When CrB-type YGe [Cmcm] is calculated with MS-B86bl, the volume of the conventional unit cell (8 atoms) is 181.9 Å³.